First-principles data

GGA-PBEsol predicts that Zr6IrTe2 in P-62m has a unit-cell volume (9 atoms) of 190.2 Å³ and a volume per atom of 21.13 Å³.